According to r2SCAN+rVV10, C15H9Cl2NO3 in No. 2 has an electron effective mass along an axis tilted 31 degrees from [1−1−1] of 1.9 m_e, an electron effective mass along an axis tilted 12 degrees from [1−11] of 2.9 m_e and an electron effective mass along an axis tilted 4 degrees from [110] of 4.5 m_e.

At the r2SCAN+rVV10 level, AgKS3Th in No. 63 shows an electron m* (∥ a) of 0.94 m_e, an electron effective mass along b of 1.1 m_e and an electron effective mass along [001] of 3.8 m_e.

At the r2SCAN level, Ba2LaO6Sb in No. 12 shows an electron effective mass in a direction tilted 17 degrees from the a axis of 0.58 m_e, a conduction-band effective mass at 17° from the normal to the (001) plane of 0.71 m_e and an electron effective mass along b of 0.73 m_e.

At the r2SCAN+rVV10 level, C14H8Cl2CuO4 in P21/c shows an electron effective mass along b of 47 m_e.